Task: estimate the DFT-LDA result for Ta2Co2Al (P4/mbm, tetragonal) ((001) in-plane biaxial strain of +1.5%).
Answer: mean biaxial stress (tension positive) 4.117 GPa